Simulation summary

According to r2SCAN, Cd1 O4 Zn3 [Pmn2₁, orthorhombic] has an energy above hull of 25 meV/atom, a cohesive energy of 3.62 eV/atom and a density of 6.05 g/cm³. At the r2SCAN level, Eu1 O6 Sr1 Ti1 Zr1 [F4̄3m, cubic] shows a site moments (Eu) of 6.78 μB and a site moments (Ti) of 0.06 μB. According to r2SCAN, Ga2 O12 Se3 [R3̄, rhombohedral] has a field gradient Vzz (Se) of 2.91 ×10²¹ V/m² and a field gradient's asymmetry (Se) of 0.73. At the r²SCAN+rVV10 level, Si₃₅B₁₁C₄₆H₈ glass (mass density 2.698 g cm⁻³) (remark: a learned potential made the glass; this method failed its lab check; its conductivities tend to be low) shows a Allen-Feldman thermal conductivity at 300 K of 1.38 W/(m K) and a thermal diffusivity at 300 K of 0.650 mm²/s. According to r²SCAN+U, the (1 1 0) surface plane of Co1 Cs3 N6 O12 [Fm3̄, cubic] (O (out of N₂O) termination above 2 O, 2 N (out of N₂O) and O) has a filled surface states above valence top of 0.61 eV and a tensile surface stress averaged over directions of 0.0 N/m. According to r²SCAN+U, Ga4 La1 Mn3 O12 [Im3̄, cubic] has an isochoric specific heat at 298 K of 0.487 J/(g K). At the r2SCAN level, Au1 Ba8 Pd1 Pt2 [P2/m, monoclinic] shows a formation energy of -0.62 eV/atom. At the r2SCAN level, La1 Y8 [Fmm2, orthorhombic] shows a Curie temperature of 592 K, a mean field temperature of 783 K, a Curie Weiss temperature of 783 K and a magnon bandwidth of 1230 meV. At the r2SCAN level, N6 Sc3 Ta1 Ti2 [C2/m, monoclinic] shows an elastic constant (C46) of 20.1 GPa. According to PBEsol, the (1 0 0) surface plane of Co3 Fe5 [I4/mmm, tetragonal] (7.9-Å-thick slab) has a net magnetic moment of 2.31 μB/atom. According to r2SCAN, Cs2AcF6 [P-62m] has a volume of 20.8 Å³/atom. According to r²SCAN+rVV10, Sn5Te4S [I4/mmm] has a mean Bader basin volume (Sn) of 25.3 Å³, a mean Bader basin volume (Te) of 36.7 Å³ and a mean Bader basin volume (S) of 29.9 Å³. At the r2SCAN level, Ag5 Ge2 Sr1 [Immm, orthorhombic] shows an interband ε2 (0.5 eV) of 38, an interband ε2 (0.75 eV) of 26, an interband ε2 (1 eV) of 25, an interband ε2 (1.25 eV) of 24, an interband ε2 (1.5 eV) of 16 and an interband ε2 (2 eV) of 12. At the r2SCAN level, tetragonal double perovskite Sr₂ZnWO₆ shows an electronic permittivity of 4.40, an ionic permittivity of 24.1, a refractive index of 2.10, a birefringence of 0.008, a reflectance below the gap of 0.125 and an electronic polarisability of 15.8 Å³ per formula unit. At the r2SCAN level, LaMo2O7F [P2/c] shows an electronic permittivity of 3.52, an ionic permittivity of 11.0, a refractive index of 1.88, a birefringence of 0.256, a reflectance below the gap of 0.093 and an electronic polarisability of 19.7 Å³ per formula unit. According to r2SCAN, Cu3Ag [P63/mmc] has a mean Bader basin volume (Cu) of 12.0 Å³ and a mean Bader basin volume (Ag) of 15.9 Å³.